| crystal | symmetry | functional | magnetic moment [μB/atom] |
|---|---|---|---|
| CaZnTl | P-6m2, #187 | r2SCAN | 0.00 |
| FeAs2 | I4/mcm | r2SCAN | 0.91 |
| half-Heusler MgPtSn | - | PBEsol | 0.00 |
| Rb2AgBSe4 | P-1, #2 | r²SCAN+rVV10 | 0.00 |
| BaGeWN4 | I-4 | HSE06 | 0.00 |
| Cs2CuB2O5 | Cc, #9 | r2SCAN | 0.00 |
| W2Mn3Si | P63/mmc | AM05 | 0.62 |
| W7Os3B2C6 | P-6m2, #187 | r2SCAN | 0.00 |